DFT results

[r²SCAN] Mg5Rh (C2/m, monoclinic) (remark: metallic, and in good metals electrons carry most of the heat): Pugh's ratio B/G = 1.56, longitudinal speed of sound = 5.42 km s⁻¹, transverse speed of sound = 3.18 km s⁻¹, average speed of sound = 3.53 km s⁻¹, Debye temp. = 391 K, minimum lattice contribution to the thermal conductivity = 0.91 W/m-K
[HSE] KNaLi2Se2 (P4mm, tetragonal): calculated bandgap = 3.14 eV
[r²SCAN+U] MnNbO4 (Pm): n(Mn 3d) per atom summed over filled states = 4.9, occupied Mn 3d band center relative to the valence band maximum = -3.39 eV, n(Nb 4d) per atom summed over filled states = 2.5, occupied Nb 4d band center relative to the valence band maximum = -4.14 eV, n(O 2p) per atom summed over filled states = 4.9, occupied O 2p band center relative to the valence band maximum = -2.96 eV
[rev-vdW-DF2] ordered MoS0.5Te1.5 (P-3m1, trigonal), P3m1 ordering, 14% unlike pairs: crystal density = 7.164 g/cm^3, average nearest-neighbor distance ⟨dNN⟩ = 2.632 angstrom, lattice parameter a = 3.442 angstrom, length of lattice vector c = 27.41 angstrom
[r²SCAN] Ag2PF6 (C2/c): density of states at the Fermi level = 0.012 per eV per atom
[r²SCAN] Ru2ZrGa (P4/mmm, tetragonal): mean Bader basin volume V_Bader of Ru = 18.1 Å³, mean Bader basin volume V_Bader of Zr = 11.9 Å³, mean Bader basin volume V_Bader of Ga = 12.9 Å³
[r²SCAN] Mg3Pd2Au2 (C2/m, monoclinic): modulus of elasticity in shear = 35.3 GPa, E = 95.2 GPa, Poisson ratio = 0.35, crystal density = 9.75 g/cm^3, bulk modulus of elasticity = 106 GPa, elastic anisotropy (universal index) = 2.2
[r²SCAN] Ir3Ga2Al (P4/mmm, tetragonal): elastic modulus c11 = 347 GPa, elastic modulus c12 = 199 GPa, elastic modulus c13 = 202 GPa, elastic modulus c33 = 335 GPa, elastic modulus c44 = 90.1 GPa, elastic modulus c66 = 98.8 GPa